- monoclinic Cs3HO8Se2 (C2/m), point defect Rb_Cs (9-fold site), site fraction 1/6: PET-OMAD-S+D3(BJ) (machine-learned potential) substitutional energy 0.18 eV